Within DFT-PBEsol, Co2Fe [P-3m1] is found to have a conventional cell volume (Z = 2) of 64.91 Å³ and a volume per atom of 10.82 Å³.
Mn4YSi2 [Cmmm] was studied in SevenNet-l3i5 (machine-learned potential), where its conventional cell volume (Z = 2) equals 194.3 Å³.
Within r2SCAN+rVV10, ZrNbCN [R3m] is found to have a conventional cell volume (hexagonal axes, 12 atoms) of 140.2 Å³ and a volume per atom of 11.69 Å³.
ZnAg2SiTe4 [I-4] was studied in DFT (r2SCAN), where its conventional cell volume equals 477.8 Å³ and its number of formula units Z equals 2.